Calculated properties

[r²SCAN, against HSE06's band edges] Al2SiO5 (Pnnm), interstitial Cl: donor energy level below the bottom of the conduction band = 5.80 eV
[r²SCAN with HSE06 band edges] CdGeP2 chalcopyrite, oxygen atom occupying a phosphorus lattice site (O_P): (0/+) charge transition level above the VBM = 0.81 eV, (0/+) charge transition level below the CBM = 0.85 eV, (-/0) charge transition level above the VBM = 0.86 eV, (-/0) charge transition level below the CBM = 0.81 eV
[DFT (r2SCAN)] NbRhPt14 (P4/mmm): E_f = -0.21 eV/atom
[DFT (r2SCAN)] Ag2Au8In (C2/m): elastic stiffness C46 = -9.2 GPa
[HSE06 + SOC] TeSe2 (P-3m1): electrical conductivity per relaxation time σ/τ of the undoped material at 300 K = 0.055 ×10¹⁸ per Ω m s, electrical conductivity per relaxation time σ/τ of the undoped material at 600 K = 0.77 ×10¹⁸ per Ω m s, electrical conductivity per relaxation time σ/τ of the undoped material at 900 K = 2.4 ×10¹⁸ per Ω m s
[DFT (r2SCAN)] CaAs2O6 (P-31m), at 600 K: phonon frequency below which 50% of the heat is carried for a grain size of 100 nm = 123 cm⁻¹, phonon frequency below which 90% of the heat is carried for a grain size of 100 nm = 382 cm⁻¹
[hybrid DFT (HSE06)] GaAl3N4 (P-43m), interstitial N: (+/2+) charge transition level above the VBM = 0.52 eV, (+/2+) charge transition level below the CBM = 4.11 eV, (0/+) charge transition level above the VBM = 2.24 eV, (0/+) charge transition level below the CBM = 2.39 eV, (-/0) charge transition level above the VBM = 3.25 eV, (-/0) charge transition level below the CBM = 1.38 eV
[DFT (r2SCAN)] amorphous Si–Mg–Ti–O (27.3 at.% Si, 3.8 at.% Mg, 3.5 at.% Ti and 65.4 at.% O) (remark: a learned potential made the glass): energy of formation (E_form) = -2.929 eV/atom
[r²SCAN+rVV10] Pm-3m NiAl(110) on Ia-3 Sc2O3(110): minimum distance across the interface d_min = 1.84 Å, dipole-induced potential shift at the interface = 2.26 eV
[r²SCAN+rVV10] ScPt3(100)/NiSb(10-11) junction: interfacial work of separation = 3.39 J m-2, minimum distance across the interface d_min = 2.52 Å, contact potential = 0.82 eV
[r²SCAN+rVV10] AlF3(01-12)/Ge(111) junction, coincidence cell 3: interfacial work of separation = 0.663 J m-2, minimum distance across the interface d_min = 2.00 Å, dipole-induced potential shift at the interface = 1.44 eV
[r²SCAN+rVV10] La2AlSb4 (P-4m2): cell volume per atom = 29.3 Å³/atom
[r²SCAN+rVV10] KNa2GdBr6 (R3): DOS effective mass md* of the conduction band = 31 mₑ, effective conduction band density of states (300 K) = 4.2e+21 per cm³, ΔE to next CB (same spin) = 0.04 eV, energy offset to the CBM of the other spin channel = 1.17 eV, effective hole mass = 4.3 mₑ, hole DOS mass mdh = 2.8 mₑ
[DFT (r2SCAN)] Hf8N5 (P-4m2) (remark: metallic, and in good metals electrons carry most of the heat): B/G = 2.31, longitudinal speed of sound = 5.00 km/s, sound velocity vT (shear mode) = 2.62 km/s, average elastic wave velocity vm = 2.93 km/s, θD = 360 K, minimum lattice thermal conductivity κ_min = 0.97 W/m·K
[sX-LDA] BaBrClH (Pm), -0.5% biaxial strain in the (001) plane: theoretical energy band gap = 5.71 eV
[r²SCAN+rVV10 with HSE06 band edges] film of ZrSe3(001) on AlSb(110): valence band step from AlSb to ZrSe3 = -0.346 eV, conduction band step from AlSb to ZrSe3 = -0.953 eV